Simulation summary

r2SCAN meta-GGA run on ordered Hf₀.₅Zr₀.₅N (R3̄m), point defect Clᵢ (remark: with one N atom pushed out of its site) finished: volume that one added Cl atom takes up = 24.0 Å³